Simulation summary

Within r2SCAN, monoclinic NaN3 is found to have an electronic permittivity of 2.33, an ionic permittivity of 2.31, a refractive index of 1.53, a birefringence of 0.417, a reflectance below the gap of 0.044 and an electronic polarisability of 4.11 Å³ per formula unit. In the lab, NaN3 (R-3m) shows an electronic permittivity of 2.2, a refractive index of 1.52 (along c) and a size of the birefringence of 0.36 (at 589 nm).